First-principles data

Within r2SCAN meta-GGA, Hf1 N1 Ti2 (No. 65) is found to have an energy above the convex hull of 0.0 meV/atom, a cohesive energy of 6.25 eV atom⁻¹, a DOS at the Fermi level of 0.39 per eV per atom, a Sommerfeld parameter γ from the bare DOS at EF of 3.64 mJ/(mol K²), a density of 8.07 g/cm3 and a formation energy per atom including spin-orbit coupling of -1.117 eV atom⁻¹. Within r2SCAN meta-GGA, Cu1 Ir2 Sc4 (No. 166) is found to have an energy above the convex hull of 4 meV/atom, a cohesive energy of 5.68 eV atom⁻¹, a DOS at the Fermi level of 0.62 per eV per atom, a Sommerfeld parameter γ from the bare DOS at EF of 10.22 mJ/(mol K²), a density of 7.99 g/cm3 and a formation energy per atom including spin-orbit coupling of -0.779 eV atom⁻¹. H5 K1 O8 P2 (No. 14) was studied in r2SCAN meta-GGA, where its Cv (T = 50 K) equals 56 J/(mol K), its Cv (T = 100 K) equals 99 J/(mol K), its Cv (T = 200 K) equals 155 J/(mol K), its Cv (T = 298 K) equals 202 J/(mol K), its Cv (T = 600 K) equals 291 J/(mol K) and its Cv (T = 1000 K) equals 342 J/(mol K). Ba1 O6 Pt2 (No. 162) was studied in r2SCAN meta-GGA, where its energy above the convex hull equals 45 meV/atom, its cohesive energy equals 4.53 eV atom⁻¹, its DOS at the Fermi level equals 0.08 per eV per atom, its Sommerfeld parameter γ from the bare DOS at EF equals 1.62 mJ/(mol K²), its density equals 7.50 g/cm3 and its formation energy per atom including spin-orbit coupling equals -1.182 eV atom⁻¹. Al1 Mg1 Pd1 Zr1 (No. 216) was studied in PBEsol+DMFT, where its γ equals 4.040 mJ/(mol K²). Bi5 In5 La2 (No. 12) was studied in r2SCAN+rVV10, where its energy above the convex hull equals 97 meV/atom, its cohesive energy equals 3.23 eV atom⁻¹, its DOS at the Fermi level equals 0.41 per eV per atom, its Sommerfeld parameter γ from the bare DOS at EF equals 11.5 mJ/(mol K²), its density equals 8.63 g/cm3 and its formation energy per atom including spin-orbit coupling equals -0.364 eV atom⁻¹. Ba1 Er2 Ni1 O5 (No. 71) was studied in r2SCAN+U, where its Cv (T = 50 K) equals 41.4 J/(mol K), its Cv (T = 100 K) equals 96.3 J/(mol K), its Cv (T = 200 K) equals 159.3 J/(mol K), its Cv (T = 298 K) equals 187.2 J/(mol K), its Cv (T = 600 K) equals 213.3 J/(mol K) and its Cv (T = 1000 K) equals 220.5 J/(mol K). Sn2Te5 (C2/m) was studied in r2SCAN+rVV10, harmonic, where its ratio of the frequencies just above and just below the lowest phonon gap in r2SCAN (1 for a gapless spectrum) equals 1.05, its zero-point energy (ZPE) calculated with r2SCAN equals 16.6 meV/atom and its harmonic vibrational entropy at 298 K from r2SCAN equals 351.4 J/(mol K). Within PBEsol+DMFT, MgHfRuPt (F-43m) is found to have a γ of 1.136 mJ/(mol K²). Sr2AuGa3Ge4 (P-4m2) was studied in r2SCAN meta-GGA, where its energy above the convex hull equals 87 meV/atom, its cohesive energy equals 3.50 eV atom⁻¹, its DOS at the Fermi level equals 0.24 per eV per atom, its Sommerfeld parameter γ from the bare DOS at EF equals 5.7 mJ/(mol K²), its density equals 6.70 g/cm3 and its formation energy per atom including spin-orbit coupling equals -0.397 eV atom⁻¹. Within r2SCAN+U, MnGa2MoO6 (C2/c) is found to have a Cv (T = 50 K) of 24 J/(mol K), a Cv (T = 100 K) of 76 J/(mol K), a Cv (T = 200 K) of 149 J/(mol K), a Cv (T = 298 K) of 189 J/(mol K), a Cv (T = 600 K) of 231 J/(mol K) and a Cv (T = 1000 K) of 242 J/(mol K). Within PBEsol+DMFT, Mo1 Pt2 (No. 12) is found to have a γ of 4.737 mJ/(mol K²). Within PBEsol+DMFT, Al2 Co3 Ti5 (No. 123) is found to have a γ of 48.78 mJ/(mol K²). Fe1 Nb2 Zn3 (No. 166) was studied in PBEsol+DMFT, where its γ equals 28.500 mJ/(mol K²). Cu2 Hf3 Ru1 (No. 123) was studied in r2SCAN meta-GGA, where its energy above the convex hull equals 62 meV/atom, its cohesive energy equals 5.87 eV atom⁻¹, its DOS at the Fermi level equals 0.60 per eV per atom, its Sommerfeld parameter γ from the bare DOS at EF equals 8.52 mJ/(mol K²), its density equals 12.59 g/cm3 and its formation energy per atom including spin-orbit coupling equals -0.350 eV atom⁻¹. Within r2SCAN meta-GGA, Ti2VAg (P4/mmm) is found to have an energy above the convex hull of 43 meV/atom, a cohesive energy of 4.22 eV atom⁻¹, a DOS at the Fermi level of 0.71 per eV per atom, a Sommerfeld parameter γ from the bare DOS at EF of 6.68 mJ/(mol K²) and a density of 6.46 g/cm3. Mo2 Pt1 Rh1 (No. 123) was studied in DFT (PBEsol), where its entropy at 298.15 K equals 129.88 J/(mol K). Within r2SCAN+U, Ba1 La1 Mn1 Nb1 O6 (No. 1) is found to have a Cv (T = 50 K) of 42 J/(mol K), a Cv (T = 100 K) of 102 J/(mol K), a Cv (T = 200 K) of 173 J/(mol K), a Cv (T = 298 K) of 206 J/(mol K), a Cv (T = 600 K) of 236 J/(mol K) and a Cv (T = 1000 K) of 245 J/(mol K). Within r2SCAN meta-GGA, Ba1 Pt4 Sn2 (No. 140) is found to have an energy above the convex hull of 90 meV/atom, a cohesive energy of 5.10 eV atom⁻¹, a DOS at the Fermi level of 0.43 per eV per atom, a Sommerfeld parameter γ from the bare DOS at EF of 7.14 mJ/(mol K²), a density of 12.96 g/cm3 and a formation energy per atom including spin-orbit coupling of -0.587 eV atom⁻¹. Within ab initio molecular dynamics (r2SCAN, at a learned potential's melting point), FeB-type zirconium monogermanide (ZrGe) is found to have a melting enthalpy ΔHm from first-principles molecular dynamics of 70.8 kJ/mol, a solid-to-liquid volumetric change at the melting point of 7.6 %, a solid-phase volume Vs at the calculated Tm (AIMD) of 20.55 Å3/atom, an AIMD liquid density at the calculated melting point of 6.15 g/cm3, an atom-averaged self-diffusivity of the melt at the predicted melting point from first-principles molecular dynamics of 1.4 10⁻⁵ cm²/s and an AIMD density of states at the Fermi level of the liquid at the calculated melting point of 0.71 per eV and atom. Al12 Mg3 Zn1 (No. 123) was studied in r2SCAN meta-GGA, where its energy above the convex hull equals 44 meV/atom, its cohesive energy equals 3.08 eV atom⁻¹, its DOS at the Fermi level equals 0.36 per eV per atom, its Sommerfeld parameter γ from the bare DOS at EF equals 13.8 mJ/(mol K²) and its density equals 2.84 g/cm3. Cu1 Ni1 (No. 164) was studied in r2SCAN meta-GGA, where its energy above the convex hull equals 44 meV/atom, its cohesive energy equals 4.23 eV atom⁻¹, its DOS at the Fermi level equals 0.88 per eV per atom, its Sommerfeld parameter γ from the bare DOS at EF equals 4.16 mJ/(mol K²) and its density equals 9.25 g/cm3. Ag1 Au1 Zr1 (No. 11) was studied in r2SCAN meta-GGA, where its energy above the convex hull equals 26 meV/atom, its cohesive energy equals 4.37 eV atom⁻¹, its DOS at the Fermi level equals 0.29 per eV per atom, its Sommerfeld parameter γ from the bare DOS at EF equals 2.04 mJ/(mol K²), its density equals 11.69 g/cm3 and its formation energy per atom including spin-orbit coupling equals -0.395 eV atom⁻¹. Within r2SCAN+rVV10, Rb1 Te2 Y1 (No. 194) is found to have a Cv (T = 50 K) of 54.8 J/(mol K), a Cv (T = 100 K) of 83.6 J/(mol K), a Cv (T = 200 K) of 95.2 J/(mol K), a Cv (T = 298 K) of 97.6 J/(mol K), a Cv (T = 600 K) of 99.2 J/(mol K) and a Cv (T = 1000 K) of 99.6 J/(mol K). Within r2SCAN meta-GGA, Ti5Si3C (P63/mcm) is found to have an energy above the convex hull of 0.0 meV/atom, a cohesive energy of 5.88 eV atom⁻¹, a DOS at the Fermi level of 0.57 per eV per atom, a Sommerfeld parameter γ from the bare DOS at EF of 11.97 mJ/(mol K²) and a density of 4.50 g/cm3. BaSnO3 (Cmcm) was studied in DFT (PBEsol), where its lowest ω_opt(Γ) (< 0 if imaginary) equals 74.35 cm^-1, its coefficient of linear expansion at room temperature averaged over the three principal axes equals 8.900 10⁻⁶/K, its macroscopic Grüneisen parameter at room temperature equals 1.439, its constant-pressure heat capacity (Cp) at room temperature equals 105.05 J/(mol K) and its entropy at 298.15 K equals 117.00 J/(mol K). Experimentally, BaSnO3 (phase not stated) has a linear thermal expansion coefficient of 9.3 10⁻⁶/K (mean coefficient, undoped, dilatometry). B1 P4 Rh10 (No. 166) was studied in r2SCAN meta-GGA, where its energy above the convex hull equals 38 meV/atom, its cohesive energy equals 5.64 eV atom⁻¹, its DOS at the Fermi level equals 0.40 per eV per atom, its Sommerfeld parameter γ from the bare DOS at EF equals 14.2 mJ/(mol K²) and its density equals 9.52 g/cm3. Sr2CaPd (Pnma) was studied in r2SCAN meta-GGA, where its energy above the convex hull equals 20 meV/atom, its cohesive energy equals 2.81 eV atom⁻¹, its DOS at the Fermi level equals 0.60 per eV per atom, its Sommerfeld parameter γ from the bare DOS at EF equals 5.64 mJ/(mol K²) and its density equals 3.63 g/cm3. Within r2SCAN meta-GGA, Ca1 In2 P2 (No. 166) is found to have an entropy at 298.15 K of 162.95 J/(mol K). Ag1 Co1 La3 (No. 12) was studied in r2SCAN meta-GGA, where its energy above the convex hull equals 67 meV/atom, its cohesive energy equals 3.95 eV atom⁻¹, its DOS at the Fermi level equals 0.72 per eV per atom, its Sommerfeld parameter γ from the bare DOS at EF equals 8.50 mJ/(mol K²) and its density equals 6.89 g/cm3. Bi1 Y1 Zr1 (No. 129) was studied in r2SCAN+rVV10, where its energy above the convex hull equals 39 meV/atom, its cohesive energy equals 5.01 eV atom⁻¹, its DOS at the Fermi level equals 0.76 per eV per atom, its Sommerfeld parameter γ from the bare DOS at EF equals 5.37 mJ/(mol K²), its density equals 8.16 g/cm3 and its formation energy per atom including spin-orbit coupling equals -0.694 eV atom⁻¹. Within r2SCAN meta-GGA, Ag1 Pd1 Sn2 Sr1 (No. 119) is found to have an energy above the convex hull of 44 meV/atom, a cohesive energy of 3.59 eV atom⁻¹, a DOS at the Fermi level of 0.44 per eV per atom, a Sommerfeld parameter γ from the bare DOS at EF of 5.25 mJ/(mol K²), a density of 7.25 g/cm3 and a formation energy per atom including spin-orbit coupling of -0.527 eV atom⁻¹.